- trigonal Ba3HfTi2O9 in P-3m1, #164: MACE-MPA-0 (machine-learned potential) unit cell volume 205.1 Å³, number of formula units Z 1